## PbInF₇ in P2₁
r2SCAN+rVV10 results
cell volume V: 245.5 Å³
number of formula units Z: 2

## RbTlGe2Te3 in P213
r2SCAN+rVV10 results
unit-cell volume (Z = 4): 972.2 Å³

## BaZrIr in P4/nmm
optB88-vdW results
unit-cell volume: 167.5 Å³
number of atoms in the cell: 6
volume per atom: 27.92 Å³

## Ca₃BN₃ in P4/mmm
PBE results
unit cell volume: 103.8 Å³
number of atoms in the cell: 7

## Mg₂Pd₅CdPb₂ in P4mm
r2SCAN results
conventional cell volume (Z = 1): 178.6 Å³

## 1T-SnSe₂
PBE+D3(BJ) results
unit cell volume (3 atoms): 76.40 Å³

## Al₄PAs₂Sb in I4̄2m
PBEsol results
unit-cell volume: 379.1 Å³
number of atoms in the cell: 16

## Bi₂OTe₂ in P4/nmm
PBE results
unit-cell volume: 292.3 Å³
number of atoms in the cell: 10

## ScCrB₄ in Cmmm
r2SCAN results
conventional cell volume (24 atoms): 215.8 Å³

## Pb₂GaSbO₆ in R3
r2SCAN+rVV10 results
unit-cell volume (hexagonal axes): 371.4 Å³
number of atoms in the cell: 30
volume per atom: 12.38 Å³

## Fr₄OCl₂ in I4/mmm
r2SCAN+D4 results
conventional cell volume: 606.2 Å³
number of atoms in the cell: 14
volume per atom: 43.30 Å³

## V8Ga in R-3
r2SCAN results
unit cell volume (hexagonal axes, 27 atoms): 366.1 Å³

## AgGaS2 in I4/mcm
PET-OMat-S (machine-learned potential) results
unit cell volume: 329.9 Å³
number of atoms in the cell: 16
volume per atom: 20.62 Å³

## La₄GeAsSe₂ in P2/m
PET-OMat-S (machine-learned potential) results
unit-cell volume (8 atoms): 236.6 Å³

## K₂LuInBr₆ in Pc
r2SCAN+rVV10 results
cell volume (20 atoms): 674.6 Å³

## In2Al2STe3 in P3m1
rev-vdW-DF2 results
unit-cell volume: 250.7 Å³
number of atoms in the cell: 8

## Zr₄Co₂Zn₅ in P2/m
r2SCAN results
volume of the unit cell (Z = 1): 187.6 Å³

## GaAl₂N₃ in I4̄m2
PBEsol results
unit cell volume (12 atoms): 129.2 Å³

## La₆As₂N in P2₁/c
r2SCAN+rVV10 results
unit cell volume (18 atoms): 506.7 Å³
volume per atom: 28.15 Å³

## RbSmSe₂ in R3̄m
PBEsol results
unit cell volume (hexagonal axes): 374.2 Å³
number of formula units Z: 3

## Ca₂Y₄HfTiP₈ in C2/m
PBEsol results
unit-cell volume: 658.0 Å³
number of atoms in the cell: 32
volume per atom: 20.56 Å³

## Ti4SnSb in P-6m2
r2SCAN results
conventional cell volume (6 atoms): 108.9 Å³
volume per atom: 18.15 Å³

## CrVO₂(OH)₂ in Pmn2₁
r2SCAN+rVV10 results
cell volume V (16 atoms): 133.0 Å³

## Bi₃Mn₂O₆Cl in P2/c
r2SCAN+U+rVV10 results
volume of the conventional unit cell: 825.1 Å³
number of formula units Z: 4